- Sc3Ir3Ge2Si (space group P-62m): DFT-r2SCAN small-sphere absorption in water over the 400–700 nm range 15 μm²/μm³, small-sphere absorption in water over the 700–1350 nm range 4.0 μm²/μm³
- Ti2Rh4Zn3 (space group P-3m1): DFT-r2SCAN small-sphere absorption in water over the 400–700 nm range 10 μm²/μm³, small-sphere absorption in water over the 700–1350 nm range 4.3 μm²/μm³
- Sc2RuPt (space group P4/mmm): DFT-r2SCAN small-sphere absorption in water over the 400–700 nm range 18 μm²/μm³, small-sphere absorption in water over the 700–1350 nm range 5.4 μm²/μm³
- La3Mg2Au3Al (space group Amm2): DFT-r2SCAN small-sphere absorption in water over the 400–700 nm range 22 μm²/μm³, small-sphere absorption in water over the 700–1350 nm range 5.2 μm²/μm³
- Zr2TaZn (space group P4/mmm): DFT-r2SCAN small-sphere absorption in water over the 400–700 nm range 14 μm²/μm³, small-sphere absorption in water over the 700–1350 nm range 6.5 μm²/μm³
- La4RuSe2S (space group P2/m): r2SCAN+rVV10 small-sphere absorption in water over the 400–700 nm range 14 μm²/μm³, small-sphere absorption in water over the 700–1350 nm range 8.6 μm²/μm³
- Mg2Ga (space group P-62m): DFT-r2SCAN small-sphere absorption in water over the 400–700 nm range 6.7 μm²/μm³, small-sphere absorption in water over the 700–1350 nm range 2.4 μm²/μm³
- ZrNiAl3 (space group Pnma): DFT-r2SCAN small-sphere absorption in water over the 400–700 nm range 12 μm²/μm³, small-sphere absorption in water over the 700–1350 nm range 4.8 μm²/μm³